Compound & Space group & Functional & Highest nuclear quadrupole resonance frequency of chlorine [MHz] \\
\hline
Cl6 Cs2 K1 U1 & Fm-3m & r2SCAN+U & 1.42 \\